Simulation summary

formula, symmetry, system, theory, remark, result
CaMgP₂O₇, No. 2, "native Mg interstitial (Mgᵢ), growth conditions giving the lowest defect formation energy", r²SCAN with HSE06 band edges, further charges may be stable, defect formation energy at the valence band maximum (q = +2) -4.24 eV; defect formation energy at the valence band maximum (q = +1) 1.22 eV; defect formation energy at the valence band maximum (q = 0) 6.14 eV
P-3m1 CaO2H2(0001) on R-3 In6WO12(0001), -, -, r²SCAN+rVV10, -, work of separation per unit area 0.415 J/m2; shortest interfacial contact distance 1.74 Å; interface dipole (ID) -1.61 eV
TaNi₂B₄, No. 71, -, SOGGA, -, theoretical VBM–CBM gap 0.00 eV
MgPt₂B, No. 180, -, r2SCAN, -, Re εr at 633 nm wavelength -4.3; imaginary permittivity ε″ at 633 nm 14
Na2Li2MgZnTe4, Cm, +2.4% uniaxial strain along [010], r²SCAN+rVV10, -, theoretical VBM–CBM gap 1.55 eV
SbOF₃, No. 74, -, HSE06, -, theoretical VBM–CBM gap 4.09 eV
Sc3TiGa12, P4/mmm, -, r2SCAN, -, "bare plasma frequency ωpl 5.61 eV; vF,rms 7.23 ×10⁵ m/s; ρ·λ 12.6 ×10⁻¹⁶ Ω m²; minimum unscreened plasma frequency 5.47 eV; plasma frequency along the direction where it is highest 5.68 eV; ρ × λ (best axis) 12.2 ×10⁻¹⁶ Ω m²"
Fdd2 Sr3As4(010) on P21/m V2O5(001), -, -, r²SCAN+rVV10 with HSE06 band edges, -, valence band offset ΔEv (positive if lower in the substrate) 2.04 eV; conduction band offset ΔEc (positive if lower in the substrate) 0.34 eV
Na₂BaPbBr₆, No. 146, -, r²SCAN+rVV10, -, basal-plane hole effective mass 3.2 m0; effective mass of holes in the c direction 3.3 m0
HgBr₂, No. 164, -, r²SCAN + spin-orbit coupling, -, spin splitting of the valence band 0.00 meV; spin-splitting coefficient αVB 0.00 eV Å; SOC-induced conduction-band spin splitting 0.00 meV; spin-splitting strength α in the conduction band 0.00 eV Å
Co₃Ni, No. 139, "ε_[110] = +2%, uniaxial", MS-B86bl, -, density of states within about 0.2 eV of the Fermi energy 0.776 states/eV per atom; spin polarization near the Fermi level -62.78 %; largest atomic spin magnetic moment 1.901 μ_B
1L-MgCl₂/1L-MoSeTe, -, -, HSE06 with r²SCAN's spin-orbit shift, -, theoretical band gap of the bottom layer 1.59 eV; theoretical band gap of the top layer 7.44 eV
Sr₂TiO(PO₄)₂, No. 9, "antisite Ti on the Sr sublattice (Ti(Sr)), site at 0 0.38 0.5, multiplicity 4, Wyckoff letter a", r²SCAN with HSE06 band edges, further charges may be stable, full width at half maximum of the emission band at 300 K for hole capture at charge +1 0.73 eV
SnO₂, -, "Cuᵢ migration, rutile, charge state +1", RPA+ on HSE06's orbitals, "In this method r2SCAN's two structures are level within 0.03 eV, so they probably aren't its own minimum and saddle, and its own barrier may be higher; this method missed its lab check", activation energy for migration along [0 0 1] 0.00 eV
Fr₂VCl₆, No. 139, -, r²SCAN+U+rVV10, -, average on-site IFC (Fr) 33 N/m; average on-site IFC (V) 214 N/m; average on-site IFC (Cl) 72 N/m
Na₃NdPm₂S₆, No. 12, -, r2SCAN, -, mean Na Bader volume 9.6 Å^3; mean Nd Bader volume 18.9 Å^3; mean Pm Bader volume 18.3 Å^3; mean S Bader volume 34.3 Å^3